DFT results

Calculations on CsNaMnS3 (Cmcm) with r2SCAN+rVV10 yield a volume of the conventional unit cell of 599.8 Å³ and a number of atoms in the cell of 24.

Calculations on HfZrMo (I4mm) with DFT (PBEsol) yield a volume of the unit cell (6 atoms) of 115.7 Å³.

With DFT (r2SCAN), we obtain for TiCoSi (P-62m) a unit cell volume (Z = 3) of 114.4 Å³.

Calculations on K4HgMo3O12 (C2/c) with DFT (r2SCAN) yield a cell volume V (80 atoms) of 1438 Å³.